MgZn5O6 (P31m), (10-10) surface, 14.8 Å film | PBE+D3(BJ) | conduction band minimum below the vacuum level 4.95 eV
Ta2SiS2, sheet, two layers, parallel, S over S | LDA | electronic DOS in a window of about ±0.2 eV centered on the Fermi energy 0.365 states/eV per atom